| Formula | Symmetry | Method | Remark | Net magnetic moment per formula unit [μB] |
|---|---|---|---|---|
| In2HfI6 | R-3, no. 148 | r²SCAN+rVV10 | - | 0.00 |
| Mn6FeCo | P4/mmm, no. 123 | DFT-r2SCAN | - | 8.84 |
| Li2TiVO4 | P2/m, no. 10 | r²SCAN+U | - | 0.00 |
| Sr2PbSn | Amm2 | DFT-r2SCAN | - | 0.00 |
| Sc2Mn2Fe3CoC2 | Fmmm | DFT-PBEsol | another spin order may be lower | 4.02 |
| alpha-NbO2 | I41/a | DFT-r2SCAN | - | 0.00 |
| 1T-Gd2CCl2 | P-3m1 | HSE06+D3(BJ) | other calculations of this phase find no net moment | 14.0 |
| NaAlSi5 | Cmc21, no. 36 | LAK | - | 0.00 |
| LaSi2 | P42/mmc, no. 131 | DFT-r2SCAN | - | 0.00 |
| Pt2Pb | I4/mmm, no. 139 | r²SCAN+rVV10 | - | 0.00 |
| Mg4ZrN4 | P2/c, no. 13 | DFT-r2SCAN | - | 0.00 |
| Li3AuO2 | Ibam | HSE06+D3 | - | 0.00 |
| SrHgSn | P63mc | DFT-r2SCAN | - | 0.00 |
| Sr2Zn2As3 | C2/m, no. 12 | DFT-HSE06 | - | 0.00 |
| antimonselite (Sb2Se3) | - | r²SCAN+rVV10 | - | 0.00 |
| Rb2MoOCl5 | I4mm, no. 107 | optB88-vdW | other calculations of this phase find no net moment | 1.00 |
| LaRe2B2 | I4/mmm, no. 139 | DFT-r2SCAN | - | 0.00 |
| SrMo2O5 | Pmmm, no. 47 | DFT-r2SCAN | - | 0.00 |
| Nb2IrB2 | Cmmm, no. 65 | DFT-PBEsol | - | 0.00 |
| Cu3(AsO4)2 | P-1, no. 2 | r²SCAN+U | - | 0.00 |
| Ca2Ru3O8 | C2/m | DFT-r2SCAN | - | 0.00 |
| Ti3ZnN | Cmcm, no. 63 | DFT-r2SCAN | - | 0.00 |
| AlZr3Ti5WO20 | P-1, no. 2 | r²SCANh | - | 0.00 |
| Fe3Pt12Cu | P4/mmm, no. 123 | r²SCAN+rVV10 | not the ground state | 13.67 |